Calculated properties

| Formula | Symmetry | Functional | Result |
|---|---|---|---|
| SrCuAgSn2 | I-4m2 | r2SCAN | Sn 5p electron count per atom (filled states) 3.4; normalized first moment of the occupied Sn 5p projected density of states about E$_F$ -2.50 eV |
| CaLaO2I | P21/m | r2SCAN+rVV10 | I 5p electron count per atom (filled states) 5.5; VBM-referenced center of mass of the occupied I 5p partial DOS -1.49 eV |
| monoclinic Cs1 O4 Pb1 Ta1 | P2$_1$/m, monoclinic | r2SCAN+rVV10 | Cs 5p electron count per atom (filled states) 5.9; VBM-referenced center of mass of the occupied Cs 5p partial DOS -6.28 eV; Pb 6s electron count per atom (filled states) 1.7; VBM-referenced center of mass of the occupied Pb 6s partial DOS -5.28 eV; Pb 6p electron count per atom (filled states) 1.1; VBM-referenced center of mass of the occupied Pb 6p partial DOS -2.50 eV |
| monoclinic Hf1 Sr1 Te3 | C2/m, monoclinic | r2SCAN+rVV10 | Hf 5d electron count per atom (filled states) 2.7; Te 5s electron count per atom (filled states) 1.8; VBM-referenced center of mass of the occupied Te 5s partial DOS -10.55 eV; Te 5p electron count per atom (filled states) 4.8; VBM-referenced center of mass of the occupied Te 5p partial DOS -2.09 eV |
| triclinic O7 Se2 U1 | P$\bar{1}$, triclinic | r2SCAN+rVV10 | O 2p electron count per atom (filled states) 4.6; VBM-referenced center of mass of the occupied O 2p partial DOS -2.59 eV |
| cubic Rb3 Ta1 Te4 | I$\bar{4}$3m, cubic | r2SCAN+rVV10 | Rb 4p electron count per atom (filled states) 6.0; VBM-referenced center of mass of the occupied Rb 4p partial DOS -10.98 eV; Ta 5d electron count per atom (filled states) 3.7; VBM-referenced center of mass of the occupied Ta 5d partial DOS -1.80 eV; Te 5s electron count per atom (filled states) 1.8; VBM-referenced center of mass of the occupied Te 5s partial DOS -9.81 eV |
| pseudowollastonite-type barium germanate | C2/c, monoclinic | r2SCAN | Ba 5p electron count per atom (filled states) 6.0; VBM-referenced center of mass of the occupied Ba 5p partial DOS -9.74 eV; Ge 4s electron count per atom (filled states) 0.6; VBM-referenced center of mass of the occupied Ge 4s partial DOS -6.99 eV; Ge 4p electron count per atom (filled states) 1.0; VBM-referenced center of mass of the occupied Ge 4p partial DOS -3.29 eV |
| Pb2Cu(AsO4)2 | C2/m | r2SCAN+U | Pb 6s electron count per atom (filled states) 1.9; VBM-referenced center of mass of the occupied Pb 6s partial DOS -5.17 eV; Pb 6p electron count per atom (filled states) 0.8; VBM-referenced center of mass of the occupied Pb 6p partial DOS -2.94 eV; Cu 3d electron count per atom (filled states) 9.2; VBM-referenced center of mass of the occupied Cu 3d partial DOS -3.42 eV |
| tetragonal C$_8$H$_{16}$HgMnN$_{12}$S$_8$ | I$\bar{4}$, tetragonal | r2SCAN+rVV10 | N 2p electron count per atom (filled states) 4.0; VBM-referenced center of mass of the occupied N 2p partial DOS -5.53 eV; H 1s electron count per atom (filled states) 0.5; VBM-referenced center of mass of the occupied H 1s partial DOS -8.55 eV; S 3p electron count per atom (filled states) 4.4; VBM-referenced center of mass of the occupied S 3p partial DOS -2.21 eV |
| orthorhombic Ir1 O4 Sr1 | Pbcm, orthorhombic | r2SCAN | Ir 5d electron count per atom (filled states) 6.1; normalized first moment of the occupied Ir 5d projected density of states about E$_F$ -4.97 eV; O 2p electron count per atom (filled states) 4.9; normalized first moment of the occupied O 2p projected density of states about E$_F$ -3.42 eV |
| trigonal O6 Sr1 Te1 V1 | P312, trigonal | r2SCAN | V 3d electron count per atom (filled states) 2.9; VBM-referenced center of mass of the occupied V 3d partial DOS -3.73 eV; Te 5s electron count per atom (filled states) 0.7; VBM-referenced center of mass of the occupied Te 5s partial DOS -10.69 eV; Te 5p electron count per atom (filled states) 1.2; VBM-referenced center of mass of the occupied Te 5p partial DOS -6.94 eV |
| orthorhombic Al1 Cu1 F6 Fr1 | Imma, orthorhombic | r2SCAN | Cu 3d electron count per atom (filled states) 9.1; VBM-referenced center of mass of the occupied Cu 3d partial DOS -2.08 eV; Al 3p electron count per atom (filled states) 0.5; VBM-referenced center of mass of the occupied Al 3p partial DOS -5.82 eV; F 2p electron count per atom (filled states) 5.7; VBM-referenced center of mass of the occupied F 2p partial DOS -4.34 eV |
| trigonal Br1 Cr1 Po1 | P3m1, trigonal | r2SCAN+rVV10 | Cr 3d electron count per atom (filled states) 4.8; VBM-referenced center of mass of the occupied Cr 3d partial DOS -2.29 eV; Po 6p electron count per atom (filled states) 4.3; VBM-referenced center of mass of the occupied Po 6p partial DOS -2.53 eV; Br 4p electron count per atom (filled states) 5.4; VBM-referenced center of mass of the occupied Br 4p partial DOS -4.50 eV |
| Zr3C2S | P63/mmc | r2SCAN | Zr 4d electron count per atom (filled states) 2.9; normalized first moment of the occupied Zr 4d projected density of states about E$_F$ -3.84 eV; C 2p electron count per atom (filled states) 3.3; normalized first moment of the occupied C 2p projected density of states about E$_F$ -3.46 eV; S 3p electron count per atom (filled states) 4.7; normalized first moment of the occupied S 3p projected density of states about E$_F$ -5.24 eV |
| V2FeGe | P21/m | r2SCAN | Ge 4p electron count per atom (filled states) 3.3; normalized first moment of the occupied Ge 4p projected density of states about E$_F$ -4.04 eV |
| tetragonal Cu1 Rh1 Ti2 | P4/mmm, tetragonal | r2SCAN | Ti 3d electron count per atom (filled states) 2.9; normalized first moment of the occupied Ti 3d projected density of states about E$_F$ -2.06 eV; Rh 4d electron count per atom (filled states) 8.3; normalized first moment of the occupied Rh 4d projected density of states about E$_F$ -3.44 eV; Cu 3d electron count per atom (filled states) 9.6; normalized first moment of the occupied Cu 3d projected density of states about E$_F$ -3.44 eV |
| orthorhombic La1 Pd2 Si1 | Cmcm, orthorhombic | r2SCAN | La 5d electron count per atom (filled states) 2.0; normalized first moment of the occupied La 5d projected density of states about E$_F$ -2.62 eV; La 4f electron count per atom (filled states) 0.2; normalized first moment of the occupied La 4f projected density of states about E$_F$ -2.18 eV; Pd 4d electron count per atom (filled states) 9.2; normalized first moment of the occupied Pd 4d projected density of states about E$_F$ -3.69 eV |
| orthorhombic Mg2 Zn1 Zr1 | Pmma, orthorhombic | r2SCAN | Zr 4d electron count per atom (filled states) 3.6; normalized first moment of the occupied Zr 4d projected density of states about E$_F$ -1.47 eV; Zn 3d electron count per atom (filled states) 9.9; normalized first moment of the occupied Zn 3d projected density of states about E$_F$ -7.27 eV |
| Sc2GeO5 | C2/c | r2SCAN | O 2p electron count per atom (filled states) 5.0; VBM-referenced center of mass of the occupied O 2p partial DOS -1.94 eV |
| orthorhombic Pt8 Si1 Ti2 | Immm, orthorhombic | r2SCAN | Ti 3d electron count per atom (filled states) 2.8; normalized first moment of the occupied Ti 3d projected density of states about E$_F$ -2.85 eV; Pt 5d electron count per atom (filled states) 9.0; normalized first moment of the occupied Pt 5d projected density of states about E$_F$ -3.74 eV; Si 3p electron count per atom (filled states) 2.9; normalized first moment of the occupied Si 3p projected density of states about E$_F$ -5.31 eV |
| Zr2Ir2Al | Immm | r2SCAN | Zr 4d electron count per atom (filled states) 2.9; normalized first moment of the occupied Zr 4d projected density of states about E$_F$ -2.60 eV; Ir 5d electron count per atom (filled states) 8.0; normalized first moment of the occupied Ir 5d projected density of states about E$_F$ -3.27 eV; Al 3p electron count per atom (filled states) 2.3; normalized first moment of the occupied Al 3p projected density of states about E$_F$ -3.54 eV |
| hexagonal Ac1 Ag2 Zn3 | P6/mmm, hexagonal | r2SCAN | Zn 3d electron count per atom (filled states) 10; normalized first moment of the occupied Zn 3d projected density of states about E$_F$ -7.38 eV |
| Hf2FeNi9 | P4/mmm | r2SCAN | Hf 5d electron count per atom (filled states) 3.3; normalized first moment of the occupied Hf 5d projected density of states about E$_F$ -3.39 eV; Fe 3d electron count per atom (filled states) 6.5; normalized first moment of the occupied Fe 3d projected density of states about E$_F$ -3.90 eV; Ni 3d electron count per atom (filled states) 8.8; normalized first moment of the occupied Ni 3d projected density of states about E$_F$ -2.23 eV |
| tetragonal Hf2 Ni2 Sn1 | P4/mbm, tetragonal | r2SCAN | Hf 5d electron count per atom (filled states) 3.2; normalized first moment of the occupied Hf 5d projected density of states about E$_F$ -2.75 eV; Ni 3d electron count per atom (filled states) 8.8; normalized first moment of the occupied Ni 3d projected density of states about E$_F$ -2.37 eV; Sn 5s electron count per atom (filled states) 1.3; normalized first moment of the occupied Sn 5s projected density of states about E$_F$ -8.54 eV |
| rhombohedral Ac1 Co3 F12 Rb2 | R$\bar{3}$, rhombohedral | r2SCAN+U | Ac 5f electron count per atom (filled states) 0.4; normalized first moment of the occupied Ac 5f projected density of states about E$_F$ -3.97 eV; F 2p electron count per atom (filled states) 5.7; normalized first moment of the occupied F 2p projected density of states about E$_F$ -3.78 eV |
| LaGaSb2 | P6/mmm | r2SCAN+rVV10 | La 5d electron count per atom (filled states) 2.1; normalized first moment of the occupied La 5d projected density of states about E$_F$ -2.49 eV; La 4f electron count per atom (filled states) 0.2; normalized first moment of the occupied La 4f projected density of states about E$_F$ -1.37 eV; Ga 4s electron count per atom (filled states) 1.1; normalized first moment of the occupied Ga 4s projected density of states about E$_F$ -6.47 eV |
| hexagonal Cl2 Eu1 F12 Ra6 | P$\bar{6}$, hexagonal | r2SCAN | Eu 5d electron count per atom (filled states) 0.6; VBM-referenced center of mass of the occupied Eu 5d partial DOS -7.10 eV; Eu 4f electron count per atom (filled states) 7.0; VBM-referenced center of mass of the occupied Eu 4f partial DOS -0.04 eV; Cl 3p electron count per atom (filled states) 5.7; VBM-referenced center of mass of the occupied Cl 3p partial DOS -5.68 eV |
| monoclinic Au2 Ga8 Zn1 | C2/m, monoclinic | r2SCAN | Ga 4p electron count per atom (filled states) 2.0; normalized first moment of the occupied Ga 4p projected density of states about E$_F$ -3.99 eV |
| orthorhombic Hf2 N1 Ni1 | Cmcm, orthorhombic | r2SCAN | Hf 5d electron count per atom (filled states) 2.8; normalized first moment of the occupied Hf 5d projected density of states about E$_F$ -3.36 eV; Ni 3d electron count per atom (filled states) 8.8; normalized first moment of the occupied Ni 3d projected density of states about E$_F$ -2.71 eV; N 2p electron count per atom (filled states) 4.1; normalized first moment of the occupied N 2p projected density of states about E$_F$ -5.56 eV |
| MnP-type platinum monogermanide | Pnma, orthorhombic | r2SCAN | Pt 5d electron count per atom (filled states) 8.9; normalized first moment of the occupied Pt 5d projected density of states about E$_F$ -4.37 eV; Ge 4s electron count per atom (filled states) 1.5; normalized first moment of the occupied Ge 4s projected density of states about E$_F$ -9.51 eV; Ge 4p electron count per atom (filled states) 2.7; normalized first moment of the occupied Ge 4p projected density of states about E$_F$ -4.76 eV |
| orthorhombic Al3 Nb3 Ti2 | Pmmm, orthorhombic | r2SCAN | Ti 3d electron count per atom (filled states) 2.8; normalized first moment of the occupied Ti 3d projected density of states about E$_F$ -1.50 eV; Nb 4d electron count per atom (filled states) 4.4; normalized first moment of the occupied Nb 4d projected density of states about E$_F$ -1.94 eV; Al 3p electron count per atom (filled states) 2.3; normalized first moment of the occupied Al 3p projected density of states about E$_F$ -2.89 eV |
| tetragonal Na2 O1 Sb2 Ti2 | I4/mmm, tetragonal | r2SCAN | Ti 3d electron count per atom (filled states) 2.7; normalized first moment of the occupied Ti 3d projected density of states about E$_F$ -2.32 eV; Sb 5s electron count per atom (filled states) 1.7; normalized first moment of the occupied Sb 5s projected density of states about E$_F$ -9.41 eV; Sb 5p electron count per atom (filled states) 4.2; normalized first moment of the occupied Sb 5p projected density of states about E$_F$ -2.42 eV |